formula	symmetry	functional	remark	result
La2Au4SnSb	No. 164	r²SCAN	-	elastic constant (C11) 118 GPa; elastic constant (C12) 87.8 GPa; elastic constant (C13) 63.8 GPa; elastic constant (C33) 107 GPa; elastic constant (C44) 32.2 GPa; elastic constant (C14) -2.7 GPa
LaNiRuSi2	No. 119	r²SCAN	-	lowest optical phonon at the zone centre (negative if imaginary) 133.6 cm⁻¹; resistivity from phonons at 300 K (in the basal plane) 26.91 μΩ cm; resistivity from phonons at 300 K (along c) 13.20 μΩ cm; electron-phonon coupling constant λ 0.289; electrons' mean free path at 300 K 8.325 nm
LiAlSiS4	No. 82	MS0	doubtful	hole mass (harmonic mean over directions) 1.662 m_e
Co3Ga5	No. 118	r²SCAN	-	spin polarisation at Fermi level 5 %